Simulation summary

At the DFT-r2SCAN level, LaLuO3 in R-3 shows a unit-cell volume (hexagonal axes, Z = 6) of 465.1 Å³ and a volume per atom of 15.50 Å³.

At the revPBE level, Pt$_{2}$AuAg in P2/m shows a unit-cell volume (4 atoms) of 67.80 Å³.

At the DFT-PBEsol level, Ga$_{5}$BAs$_{6}$ in Pm shows a unit-cell volume of 252.3 Å³ and a number of formula units Z of 1.

At the DFT-PBEsol level, TiPdZn$_{2}$ in Fm-3m shows a unit-cell volume of 225.3 Å³ and a number of atoms in the cell of 16.

At the vdW-DF-cx level, CrB-type PrNi shows a unit-cell volume of 171.2 Å³, a number of atoms in the cell of 8 and a volume per atom of 21.40 Å³.

At the DFT-PBEsol level, AuAlO$_{2}$ in R-3m shows a unit-cell volume (hexagonal axes) of 133.1 Å³, a number of formula units Z of 3 and a volume per atom of 11.09 Å³.

According to PET-OMat-S (machine-learned potential), ordered GaP$_{0.5}$As$_{0.5}$ in C2/m has a unit-cell volume of 361.5 Å³ and a number of atoms in the cell of 16.

At the r²SCAN+D4 level, CO$_{2}$ in P4$_{2}$/mnm shows a unit-cell volume of 81.26 Å³, a number of formula units Z of 2 and a volume per atom of 13.54 Å³.

At the SevenNet-0 (machine-learned potential) level, Na$_{2}$HgSe$_{2}$ in I4/mmm shows a unit-cell volume (Z = 2) of 302.9 Å³.

At the SevenNet-0 (machine-learned potential) level, K2BiF6 in P-3m1 shows a unit-cell volume of 159.9 Å³ and a number of atoms in the cell of 9.

At the DFT-HSE06 level, Nb$_{3}$VO$_{8}$ in Cm shows a unit-cell volume (Z = 2) of 321.4 Å³.

At the EAM (force field) level, Au$_{3}$CuAg$_{2}$ in C2/m shows a unit-cell volume (Z = 2) of 192.7 Å³.

At the DFT-r2SCAN level, LaSc$_{4}$Zn$_{5}$ in P4/mmm shows a unit-cell volume of 198.4 Å³ and a number of formula units Z of 1.

According to DFT-r2SCAN, V$_{2}$W$_{3}$Cr$_{2}$ in R-3m has a unit-cell volume (hexagonal axes, Z = 3) of 293.6 Å³.

According to DFT-HSE06, AlIn$_{3}$N$_{4}$ in P-43m has a unit-cell volume of 112.1 Å³ and a number of formula units Z of 1.

According to PET-OMat-S (machine-learned potential), NbSbTe in P4/nmm has a unit-cell volume (Z = 2) of 145.0 Å³.

According to PET-OMat-S (machine-learned potential), Na4SiGeO6 in Cm has a unit-cell volume (24 atoms) of 332.7 Å³.

According to MACE-MPA-0 (machine-learned potential), KLaHfSnO$_{6}$ in F-43m has a unit-cell volume of 551.5 Å³ and a number of formula units Z of 4.

According to DFT-PBEsol, In$_{3}$SnGe$_{2}$Sb$_{3}$ in R3 has a unit-cell volume (hexagonal axes) of 707.7 Å³ and a number of atoms in the cell of 27.

At the PET-OMat-S (machine-learned potential) level, zinc-blende ZnO shows a unit-cell volume of 99.17 Å³ and a number of atoms in the cell of 8.

According to DFT-r2SCAN, Ga$_{3}$Al$_{2}$N$_{2}$SbP$_{2}$ in Cm has a unit-cell volume of 344.1 Å³ and a number of formula units Z of 2.

According to rigid-ion Morse (force field), TiSiO$_{4}$ in Cmmm has a unit-cell volume (Z = 2) of 112.4 Å³.

At the SevenNet-0 (machine-learned potential) level, Ba$_{2}$AlTaSe$_{6}$ in P4/mmm shows a unit-cell volume of 273.8 Å³ and a number of formula units Z of 1.

At the DFT-r2SCAN level, Sr2Zr3O8 in C2/m shows a unit-cell volume of 400.3 Å³, a number of atoms in the cell of 26 and a volume per atom of 15.40 Å³.